Compound; Method; Remark; Result
IrNi on amorphous HfO2; DFT-r2SCAN; "a learned potential made the glass; this method failed a lab check: effective work function on HfO₂"; Φ_m,eff 4.58 eV
Ba₃Sn/a-SiO₂ interface; DFT-r2SCAN; a learned potential made the glass; "Φ_m,eff 2.670 eV; work function of the separated electrode 2.282 eV"
In₃Zr/a-ZrO₂ interface; DFT-r2SCAN; "a learned potential made the glass; this method failed a lab check: effective work function on HfO₂"; Φ_m,eff 3.91 eV
crystalline AlTc/a-ZrO₂ interface; DFT-r2SCAN; "a learned potential made the glass; this method failed its lab check"; Φ_m,eff 4.118 eV